PBEsol predicts that WMoN (C2/m) has a conventional cell volume (Z = 4) of 141.9 Å³.
r²SCAN gives ErCl3 (R-3c, no. 167) a conventional cell volume (hexagonal axes, 24 atoms) of 662.2 Å³.
r²SCAN predicts that Al3In2N4As (R3m, no. 160) has a unit cell volume (hexagonal axes) of 433.1 Å³ and a number of atoms in the cell of 30.
r²SCAN predicts that α-cristobalite SiO2 (P41212, no. 92) has a volume of the conventional unit cell of 171.8 Å³, a number of atoms in the cell of 12 and a volume per atom of 14.32 Å³.
PET-MAD-S 1.6 (machine-learned potential) gives In5BN5P (Cm) a volume of the unit cell (Z = 2) of 366.8 Å³ and a volume per atom of 15.28 Å³.
LDA gives IrNbBa2O6 (Fm-3m, no. 225) a volume of the conventional unit cell (Z = 4) of 512.2 Å³.
rVV10 predicts that Al2B4N5P (Cm, no. 8) has a cell volume V of 297.2 Å³ and a number of atoms in the cell of 24.
r2SCANh gives Ba2Ag2PbBi2Te4 (P-3m1) a unit cell volume (Z = 1) of 403.4 Å³ and a volume per atom of 36.67 Å³.
r²SCAN gives ZnAgPd2 (P4/mmm, no. 123) a cell volume V of 59.95 Å³ and a number of atoms in the cell of 4.
rVV10 predicts that rhombohedral B4C (R-3m, no. 166) has a volume of the conventional unit cell (hexagonal axes) of 334.8 Å³ and a number of formula units Z of 9.
r²SCAN gives SrNiIn (C2/m) a conventional cell volume (Z = 4) of 299.0 Å³ and a volume per atom of 24.92 Å³.
PBEsol predicts that Ru5Ta (P-62m, no. 189) has a cell volume of 84.03 Å³ and a number of atoms in the cell of 6.
SevenNet-l3i5 (machine-learned potential) gives HTaO3 (R-3, no. 148) a unit cell volume (hexagonal axes, 30 atoms) of 348.0 Å³.
HSE06+D3 gives AgTlBr2Cl2 (Cm) a cell volume V of 338.3 Å³ and a number of atoms in the cell of 12.
LDA predicts that AgAlS2 (C2/c) has a unit cell volume of 306.0 Å³, a number of formula units Z of 4 and a volume per atom of 19.13 Å³.
HSE06 gives NiMgO2 (Pmmm, no. 47) a unit cell volume (4 atoms) of 36.56 Å³.